DFT results

ScO (P63/mmc) by r2SCAN => energy above hull (E_hull) 83 meV/atom, E_coh 6.57 eV atom⁻¹, DOS at the Fermi level 0.30 per eV per atom, band-structure Sommerfeld coefficient γ_band 1.40 mJ/(mol K²), mass per unit volume 4.58 g/cm^3
Ti5C4N (R-3m) by r2SCAN => energy above hull (E_hull) 8 meV/atom, E_coh 7.06 eV atom⁻¹, DOS at the Fermi level 0.20 per eV per atom, band-structure Sommerfeld coefficient γ_band 4.6 mJ/(mol K²), mass per unit volume 5.00 g/cm^3
Mg2Au5Ga (Pbam) by r2SCAN => energy above hull (E_hull) 34 meV/atom, E_coh 3.31 eV atom⁻¹, DOS at the Fermi level 0.25 per eV per atom, band-structure Sommerfeld coefficient γ_band 4.80 mJ/(mol K²), mass per unit volume 13.37 g/cm^3, ΔH_f (incl. SOC) -0.396 eV atom⁻¹
Hf9Mo4P (P63/mmc) by r2SCAN => energy above hull (E_hull) 0.0 meV/atom, E_coh 6.26 eV atom⁻¹, DOS at the Fermi level 0.57 per eV per atom, band-structure Sommerfeld coefficient γ_band 18.9 mJ/(mol K²), mass per unit volume 12.13 g/cm^3, ΔH_f (incl. SOC) -0.328 eV atom⁻¹